DFT results

## Gd2MnIr4As3 (P-4m2)
LDA+U results
remark: another spin order may be lower
net magnetic moment per formula unit: 15.80 μB

## CrB-type MnB
r2SCAN+SOC results
net magnetic moment per formula unit: 2.01 μB

## η2-CuAl (C2/m)
r2SCAN+rVV10 results
net magnetic moment per formula unit: 0.00 μB

## Ba2Ti6O13 (C2/m)
r2SCAN+U results
net magnetic moment per formula unit: 0.00 μB